Simulation summary

Calculations on Zr on ZnTe(001) with r2SCAN yield a specific interface energy γ<sub>i</sub> of -0.41 J/m².